DFT results

TlSrOBr in P21/m
functional: r2SCAN+rVV10
unit cell volume (Z = 2): 225.3 Å³
volume per atom: 28.16 Å³